DFT results

Formula	Space group	Theory	Result
Co8Au	I4/mmm	r2SCAN meta-GGA	unit cell volume (Z = 2) 208.4 Å³
LiSc2O3H	Immm	MACE-MPA-0 (machine-learned potential)	conventional cell volume 122.5 Å³; number of formula units Z 2